DFT results

r2SCAN with spin-orbit coupling predicts that Hg4I7Br [Pmm2] has a r²SCAN spin-splitting energy ΔE at the VBM of 0.000 meV, an αR (VBM, r2SCAN) of 0.10 eV Å, a fraction of the valence-band-edge spin texture along a single axis (r2SCAN) of 82 %, a conduction-band-edge spin splitting calculated with r²SCAN of 1 meV and a Rashba coupling strength αR at the bottom of the conduction band in r2SCAN of 0.18 eV Å.

Measurements on CuF2 (P21/c) find a density of 4.85 g/cm³ and a cohesive energy of 3.55 eV per atom (heats of formation). r2SCAN predicts that CuF2 [Pbca] has a crystal density of 5.12 g/cm³, a ΔE vs. competing phases of 13 meV/atom and an atomization energy per atom of 3.70 eV atom⁻¹.

PBE+U predicts that VTiO4 [Cmmm] ((100) biaxial strain, ε∥ = +1.6%, ε⊥ = 0) has a largest on-site spin moment of 0.990 μB.

r2SCAN gives CsVN2 [Fd-3m] a V/N of 18 Å³/atom.

PBEsol predicts that β-CuPd (-2.4% equibiaxial strain in (001)) has a lowest ω_opt(Γ) (< 0 if imaginary) of 217.6 cm^-1.

revPBE gives a two-dimensional (2D) nanosheet of Mo2HfS6 a DOS within ~0.4 eV of EF of 0.458 states/eV per atom.

LDA gives a two-dimensional (2D) nanosheet of WS2 [P63/mmc] (1L nanosheet) a cleavage energy of 0.2 J/m^2.

r2SCAN predicts that ThGeO4 [I41/a] (temperature: 600) has a κL along the highest-κ direction at 600 K (r2SCAN, BTE) of 4.59 W/(m·K), a lattice contribution to the thermal conductivity at 600 K (directional average, single isotope per element, r2SCAN + BTE) of 4.36 W/(m·K), a r2SCAN BTE 4ph share of heat-carrying phonon scattering at T = 600 K of 5 % and a r2SCAN BTE mean free path Λ50 at 50% thermal conductivity accumulation at 600 K of 27.0 nm.